DFT results

DFT (PBEsol) run on orthorhombic FePd2Se2 in Ibam, ε = -2.4% along [010], all other strain components zero finished: magnetic moment per atom = 0.0 μ_B/atom